* monoclinic CdNO4H [P21/c]: r2SCAN shifted to the HSE06 gap refractive index at long wavelengths 1.72, electronic permittivity 2.95, refractive index at 589 nm 1.74, birefringence at long wavelengths 0.166, birefringence at 589 nm 0.175, Abbe number 39
* triclinic Mo2NCl7 [P-1]: r2SCAN+U+rVV10 shifted to the HSE06 gap refractive index at long wavelengths 2.22, electronic permittivity 4.91, refractive index at 589 nm 2.34, birefringence at long wavelengths 0.078, birefringence at 589 nm 0.202, onset of direct absorption at 1 per μm 1.61 eV